In2Pd4SnSbBi2 (Cm) was studied in PET-OMat-S (machine-learned potential), where its conventional cell volume equals 464.2 Å³ and its number of atoms in the cell equals 20. Ir1 Li1 Pb1 Zr1 (F-43m, no. 216) was studied in vdW-DF-cx, where its unit cell volume equals 279.7 Å³ and its number of atoms in the cell equals 16. Within PBEsol, Al2 Ga1 In1 N4 (P-6m2, no. 187) is found to have a conventional cell volume of 92.66 Å³, a number of formula units Z of 1 and a volume per atom of 11.58 Å³. Fe1 O3 Y1 (P4mm, no. 99) was studied in PBEsol (remark: not the ground state), where its cell volume (5 atoms) equals 61.85 Å³. Ba1 P2 (I41/amd, no. 141) was studied in PET-MAD-S 1.6 (machine-learned potential), where its volume of the unit cell (12 atoms) equals 305.2 Å³. CsRbScTlCl6 (F-43m) was studied in LDA, where its unit-cell volume equals 1226 Å³ and its number of atoms in the cell equals 40. Ag2 Mn1 Ni1 O4 (C2/c, no. 15) was studied in PBE+U, where its unit cell volume equals 373.4 Å³, its number of atoms in the cell equals 32 and its volume per atom equals 11.67 Å³. Ru4 Sc3 Si1 (P4/mmm, no. 123) was studied in r2SCAN, where its unit cell volume equals 121.8 Å³, its number of atoms in the cell equals 8 and its volume per atom equals 15.22 Å³. Within PBEsol, Ag3 Ca2 Cu1 Ni6 (Imm2, no. 44) is found to have a conventional cell volume of 363.4 Å³, a number of formula units Z of 2 and a volume per atom of 15.14 Å³. B1 P1 (P63/mmc, no. 194) was studied in vdW-DF3-opt2, where its conventional cell volume equals 41.65 Å³ and its number of formula units Z equals 2. Eu1 Ir2 P2 (P3221, no. 154) was studied in r2SCAN, where its unit cell volume equals 273.4 Å³ and its number of formula units Z equals 3. As1 Cu1 F4 (Cmmm, no. 65) was studied in PBE, where its cell volume equals 170.0 Å³ and its number of atoms in the cell equals 12.